Simulation summary

Crystal	Space group	Case	Theory	Remark	WF [eV]
B2 CaPd	-	(1 0 0) surface, top layer half a layer of Ca, then Pd	r2SCAN meta-GGA	-	2.30
TbNi4Si	Cmmm	(2 0 1) surface, spin-paired calculation	r2SCAN meta-GGA	-	4.21
MgHfRhIr	F-43m	(100) surface, ending in half a plane of RhIr over MgHf	r2SCAN meta-GGA	-	3.93
C15 YRh2	-	(2 1 1) surface	r2SCAN meta-GGA	-	3.80
cubic Laves phase YCo2	-	(1 1 0) surface, top layer YCo, then Co	r2SCAN meta-GGA	-	3.14
Co2NiCu	P3m1	(11-20) surface, 7.4-Å-thick slab	HSE06 hybrid DFT	doubtful	4.27
NaLiBi	Pmmn	(1 0 1) surface	r2SCAN+rVV10	-	3.38
KIn4	I4/mmm	(1 0 1) surface	r2SCAN meta-GGA	-	2.94